Simulation summary

Task: estimate the PBE+D3(BJ) result for Al2Mg3N4 (C2/c) (uniaxial strain ∥ [001]: +3%, transverse dimensions constant).
Answer: strain-induced change in total energy 5.678 meV per atom and uniaxial stress σ (positive in tension) 5.785 GPa

Q: What does PET-OMat-S (machine-learned potential) give for zinc-blende ZnS ((001) biaxial strain, ε = +0.8%)?
A: The strain-induced change in total energy is 0.688 meV per atom and the half-trace of the in-plane stress tensor (compression negative) is 0.697 GPa.

Task: estimate the PET-MAD-S 1.6 (machine-learned potential) result for Mg2SiO4 (Fd-3m) (+0.8% biaxial strain in the (001) plane).
Answer: strain-induced change in total energy 1.323 meV per atom and half-trace of the in-plane stress tensor (compression negative) 2.809 GPa

Q: What does PET-OMat-S (machine-learned potential) give for nickeline (nickel monoarsenide) (P6_3/mmc) ((11-20) biaxial strain, ε = +1%)?
A: The strain-induced change in total energy is 1.454 meV per atom and the half-trace of the in-plane stress tensor (compression negative) is 1.573 GPa.

Task: estimate the PBE result for fluorite cadmium(II) fluoride (ε_[001] = -1%, uniaxial).
Answer: strain-induced change in total energy 0.782 meV per atom and uniaxial stress σ (positive in tension) -1.349 GPa

Task: estimate the rev-vdW-DF2 result for SnSb2S2Te2 (R3m) (-2.4% biaxial strain in the (0001) plane).
Answer: strain-induced change in total energy 8.137 meV per atom and half-trace of the in-plane stress tensor (compression negative) -1.954 GPa

Task: estimate the PBEsol result for antifluorite dipotassium sulfide (ε_[111] = +1%, uniaxial).
Answer: strain-induced change in total energy 0.214 meV per atom and uniaxial stress σ (positive in tension) 0.231 GPa

Q: What does LDA give for AlYN2 (P3m1) ((0001) biaxial strain, ε = +3%)?
A: The strain-induced change in total energy is 11.50 meV per atom and the half-trace of the in-plane stress tensor (compression negative) is 4.303 GPa.

Task: estimate the SevenNet-0 (machine-learned potential) result for CoAuSi2 (Pmn21) (-2.4% uniaxial strain along [100]) (remark: doubtful: it relaxed to a cell whose proportions differ from the given one's by over 8%).
Answer: strain-induced change in total energy 1.319 meV per atom and uniaxial stress σ (positive in tension) -1.295 GPa

Q: What does PET-OMAD-S+D3(BJ) (machine-learned potential) give for zinc-blende ZnTe (ε_[111] = +1%, uniaxial)?
A: The strain-induced change in total energy is 0.700 meV per atom and the uniaxial stress σ (positive in tension) is 0.823 GPa.

Task: estimate the Stillinger-Weber (force field) result for zinc-blende ZnSe (F-43m) (-1% biaxial strain in the (111) plane).
Answer: strain-induced change in total energy 1.552 meV per atom and half-trace of the in-plane stress tensor (compression negative) -1.097 GPa

Task: estimate the PET-OMat-S (machine-learned potential) result for Bi7Pt4Sb (R3) ((0001) biaxial strain, ε = -0.8%).
Answer: strain-induced change in total energy 0.971 meV per atom and half-trace of the in-plane stress tensor (compression negative) -0.770 GPa

Q: What does PBEsol give for alpha-gallium(III) nitride (ε_[0001] = -1%, uniaxial)?
A: The strain-induced change in total energy is 1.271 meV per atom and the uniaxial stress σ (positive in tension) is -3.487 GPa.

Q: What does PET-OMat-S (machine-learned potential) give for CsCl-type RuV (+1.8% shear, axes [001] and [110])?
A: The strain-induced change in total energy is 1.264 meV per atom and the τ is 1.660 GPa.

Q: What does PET-OMAD-S (machine-learned potential) give for α-elemental tin ((001) biaxial strain, ε = -3%)?
A: The strain-induced change in total energy is 10.84 meV per atom and the half-trace of the in-plane stress tensor (compression negative) is -1.591 GPa.

Q: What does PET-OMAD-S+D3(BJ) (machine-learned potential) give for GeSiO4 (Cmmm) (uniaxial strain ∥ [001]: +2.4%, transverse dimensions constant)?
A: The strain-induced change in total energy is 8.853 meV per atom and the uniaxial stress σ (positive in tension) is 13.52 GPa.

Q: What does MACE-MPA-0+D3(BJ) (machine-learned potential) give for ilmenite cadmium metastannate (R-3) ((10-10) biaxial strain, ε = +1%)?
A: The strain-induced change in total energy is 1.601 meV per atom and the half-trace of the in-plane stress tensor (compression negative) is 1.923 GPa.

Q: What does rigid-ion Morse (force field) give for zincite (zinc(II) oxide) ((0001) biaxial strain, ε = -0.75%)?
A: The strain-induced change in total energy is 0.794 meV per atom and the half-trace of the in-plane stress tensor (compression negative) is -1.478 GPa.

Task: estimate the PBE result for In4NPAs2 (Cm) (+2% biaxial strain in the (001) plane).
Answer: strain-induced change in total energy 5.628 meV per atom and half-trace of the in-plane stress tensor (compression negative) 1.772 GPa

Q: What does PET-OMat-S+D3(BJ) (machine-learned potential) give for Ti2ZrPb3O9 (Pmm2) ((010) biaxial strain, ε = -4.5%)?
A: The strain-induced change in total energy is 34.80 meV per atom and the half-trace of the in-plane stress tensor (compression negative) is -10.33 GPa.

Task: estimate the PET-OMAD-S (machine-learned potential) result for Pt5W2Ta3 (P4/mmm) ((001) biaxial strain, ε = -2.25%).
Answer: strain-induced change in total energy 26.74 meV per atom and half-trace of the in-plane stress tensor (compression negative) -12.71 GPa

Q: What does PBE give for ZnHg2CdS4 (Cm) (+3% shear, axes [010] and [100])?
A: The strain-induced change in total energy is 0.972 meV per atom and the τ is 0.422 GPa.

Q: What does PBEsol give for ZnKSb (P-6m2) ((0001)-plane biaxial strain: +4.5%, cell clamped out of plane)?
A: The strain-induced change in total energy is 39.02 meV per atom and the half-trace of the in-plane stress tensor (compression negative) is 4.020 GPa.

Task: estimate the MEAM (force field) result for α-aluminium (uniaxial strain ∥ [001]: +2%, transverse dimensions constant).
Answer: strain-induced change in total energy 2.266 meV per atom and uniaxial stress σ (positive in tension) 2.147 GPa